Computed values

Ca3Ga3Si2 [Cmcm, orthorhombic] / r2SCAN meta-GGA / magnetic moment 0.00 μB per formula unit
orthorhombic lithium magnesium nitride / HSE06 hybrid DFT / magnetic moment 0.00 μB per formula unit
Y2NiZn [Amm2, orthorhombic] / MS2 / magnetic moment 0.00 μB per formula unit
CsNi2As2 [C2/m, monoclinic] / r2SCAN meta-GGA / magnetic moment 0.00 μB per formula unit